Computed values

SbSiTe₃ in R3m; r2SCAN+rVV10; volume of the conventional unit cell (hexagonal axes) 436.2 Å³; number of formula units Z 3
Ca₂HfZrSb₄ in P2/m; r²SCAN; volume of the conventional unit cell 225.1 Å³; number of formula units Z 1
tin(IV) oxide (SnO₂) in C2/m; rigid-ion Morse (force field); volume of the conventional unit cell (Z = 8) 334.6 Å³
Pd₂Ni₂GeTi in P4mm; GGA-PBEsol; volume of the conventional unit cell 81.87 Å³; number of atoms in the cell 6
CdI2-type platinum(IV) selenide; LDA; volume of the conventional unit cell 57.44 Å³; number of formula units Z 1
WMoO₄ in Pnc2; GGA-PBEsol; volume of the conventional unit cell 129.6 Å³; number of formula units Z 2
Li₄CaCdGe₂ in R3̄m; GGA-PBE; volume of the conventional unit cell (hexagonal axes, 24 atoms) 433.6 Å³; volume per atom 18.07 Å³
tungsten hemiboride (W₂B) in I4/mcm; r²SCAN; volume of the conventional unit cell 147.2 Å³; number of formula units Z 4
Pb₅Se₇ in C2/m; SevenNet-l3i5 (machine-learned potential); volume of the conventional unit cell 718.6 Å³; number of formula units Z 2; volume per atom 29.94 Å³
RuAg₆Ir₂ in Immm; GGA-PBEsol; volume of the conventional unit cell (Z = 2) 281.7 Å³
L12 CrNi₃; MS-PBEl; volume of the conventional unit cell (4 atoms) 43.66 Å³
HfTiAl in P6₃/mmc; r²SCAN; volume of the conventional unit cell 110.0 Å³; number of formula units Z 2
rubidium tribromide (RbBr₃) in I4/mcm; r²SCAN; volume of the conventional unit cell (16 atoms) 605.9 Å³
Cs₂LiInCl₆ in Fm3̄m; optB88-vdW; volume of the conventional unit cell 1103 Å³; number of formula units Z 4
In₂PN in P4̄m2; PET-OMAD-S (machine-learned potential); volume of the conventional unit cell (Z = 1) 80.13 Å³; volume per atom 20.03 Å³
Cu₆Ga in R3̄m; BEEF-vdW; volume of the conventional unit cell (hexagonal axes) 267.2 Å³; number of atoms in the cell 21